First-principles data

| Crystal | Space group | Functional | Remark | Result |
|---|---|---|---|---|
| Heusler Co₂TiAl | Fm3̄m | vdW-DF2 | - | cell volume V (Z = 4) 208.0 Å³ |
| ScNbSn | P4/nmm | r2SCAN+D3(BJ) | - | cell volume V (6 atoms) 127.7 Å³; volume per atom 21.29 Å³ |
| MgO (magnesium oxide) | Fm3̄m | PET-OMat-S (machine-learned potential) | - | cell volume V 77.13 Å³; number of atoms in the cell 8; volume per atom 9.641 Å³ |
| La₂AuAl₇ | P4mm | HISS | - | cell volume V 209.0 Å³; number of formula units Z 1 |
| Zr₂GaC | C2/m | PBEsol | - | cell volume V (Z = 2) 131.7 Å³ |
| CaIn₂C₂ | P2/m | r2SCAN+rVV10 | - | cell volume V 89.89 Å³; number of formula units Z 1 |
| Y₂Mn₂GaSi | P4mm | PBE | - | cell volume V (6 atoms) 116.2 Å³ |
| Fe₂Sb₂O₇ | C2/m | r2SCAN | not the ground state | cell volume V (Z = 2) 308.0 Å³ |
| Sr₃La₃AlGa₂Si₃ | C2 | r2SCAN+SOC | - | cell volume V 679.2 Å³; number of atoms in the cell 24; volume per atom 28.30 Å³ |
| Ta₂CSe | P4/nmm | r2SCAN | - | cell volume V (8 atoms) 127.7 Å³; volume per atom 15.96 Å³ |
| AuIn3 | C2/m | PW91 | - | cell volume V (8 atoms) 204.3 Å³ |
| Ca3Mg2Cu2P4 | P-3m1 | LDA | - | cell volume V (Z = 1) 203.3 Å³ |
| stannite copper cadmium germanium selenide | - | PET-OMAD-S (machine-learned potential) | - | cell volume V (Z = 2) 361.6 Å³ |
| C₄H₈N₁₀O₈ | P1̄ | rVV10 | - | cell volume V 289.6 Å³; number of atoms in the cell 30; volume per atom 9.655 Å³ |
| MnFeCo₃Ni₃ | P4mm | PET-OMat-S (machine-learned potential) | - | cell volume V (Z = 1) 88.69 Å³; volume per atom 11.09 Å³ |
| Li₆CdZn | R3̄m | LDA | - | cell volume V (hexagonal axes, 24 atoms) 381.2 Å³ |
| MnFeNi6 | P4/mmm | MACE-MPA-0 (machine-learned potential) | - | cell volume V 90.41 Å³; number of atoms in the cell 8; volume per atom 11.30 Å³ |
| Mg₆Ir₂Au | P3̄m1 | r2SCAN | - | cell volume V 152.2 Å³; number of atoms in the cell 9; volume per atom 16.91 Å³ |
| Pr2USe5 | Pnma | r2SCAN+rVV10 | - | cell volume V (32 atoms) 829.8 Å³; volume per atom 25.93 Å³ |
| Mg₃ZnSn₂O₈ | Pm | PBE | - | cell volume V (14 atoms) 162.2 Å³ |
| Sr₂Pd₃Bi₅ | Cmc2₁ | r2SCAN+rVV10 | - | cell volume V (Z = 4) 1034 Å³; volume per atom 25.86 Å³ |
| Zr₂NiOsBi₂ | I4̄2d | r2SCAN | - | cell volume V 512.9 Å³; number of atoms in the cell 24 |
| LaCuPb | P6₃/mmc | PBEsol | - | cell volume V 148.6 Å³; number of formula units Z 2 |
| HgSiO3 | I-4 | r2SCAN0 | - | cell volume V (40 atoms) 780.0 Å³; volume per atom 19.50 Å³ |
| Zr8C3O2 | C2/m | r2SCAN | - | cell volume V 400.7 Å³; number of formula units Z 2 |
| Li₃MnF₆ | P1 | r2SCAN+U | - | cell volume V 99.00 Å³; number of atoms in the cell 10; volume per atom 9.900 Å³ |
| CsRbSnI₆ | F4̄3m | PET-OMAD-S (machine-learned potential) | - | cell volume V 1518 Å³; number of formula units Z 4 |
| Hf₅TiRh₄ | P4/mmm | PET-OMat-S (machine-learned potential) | - | cell volume V 178.5 Å³; number of atoms in the cell 10 |
| HfTeSe | C2/m | SCAN+rVV10 | - | cell volume V 337.2 Å³; number of formula units Z 4 |
| VCr₂C₂ | Cmc2₁ | PBEsol | - | cell volume V 179.8 Å³; number of atoms in the cell 20 |
| IrRh₂NiAl₄ | Pmm2 | SevenNet-l3i5 (machine-learned potential) | - | cell volume V (8 atoms) 107.4 Å³ |
| PdWP₂ | P6₃/mmc | SOGGA | - | cell volume V (8 atoms) 117.2 Å³; volume per atom 14.64 Å³ |